DFT results

Formula, Space group, Method, Result
SnMn4H2Si4B2O18, "P-1, triclinic", r2SCAN+U, average QTAIM atomic volume of Mn 11.0 Å³; average QTAIM atomic volume of Sn 9.6 Å³; average QTAIM atomic volume of H 1.5 Å³; average QTAIM atomic volume of Si 2.8 Å³; average QTAIM atomic volume of B 1.2 Å³; average QTAIM atomic volume of O 15.0 Å³
Co4Ta3B7, "Cmcm, orthorhombic", DFT-r2SCAN, average volume per atom 9.1 Å³ per atom
InCo2CrC, "P4/mmm, tetragonal", DFT-r2SCAN, plasma frequency ωp 3.57 eV; root-mean-square Fermi velocity 3.12 ×10⁵ m/s; ρ0 × λ 13.4 ×10⁻¹⁶ Ω m²; smallest intraband plasma frequency 3.10 eV; Drude plasma energy (maximum over directions) 4.36 eV; product of resistivity and electron mean free path along the most favourable axis 9.31 ×10⁻¹⁶ Ω m²
Pb2NiP2O8, "P21/c, monoclinic", r2SCAN+U, average on-site plus induced spin moment μs per Ni 2 Bohr magnetons
CuScAs2, "I4/mmm, tetragonal", DFT-r2SCAN, unscreened Drude plasma frequency ħω_p 5.26 eV; minimum unscreened ħω_p over polarizations 1.49 eV; energy of the lowest plasmon mode 17.62 eV; solar energy absorption of an opaque layer 42 %; T_vis of a 10 nm film 22 %; width of the hyperbolic frequency range 0.53 eV
ScMn2Sr3O9, "P-3m1, trigonal", r2SCAN+U, average volume per atom 11.8 Å³ per atom
CsRb2Ag3Sb2, R-3m, r2SCAN+rVV10, minimum Ag–Sb interatomic distance 2.70 Å; minimum Rb–Sb interatomic distance 3.68 Å; minimum Cs–Sb interatomic distance 4.11 Å
GaIn2Te4, "I-42m, tetragonal", r2SCAN+rVV10, unscreened Drude plasma frequency ħω_p 3.04 eV; minimum unscreened ħω_p over polarizations 2.12 eV; energy of the lowest plasmon mode 14.41 eV; interband absorption edge 0.58 eV; solar energy absorption of an opaque layer 69 %; T_vis of a 10 nm film 50 %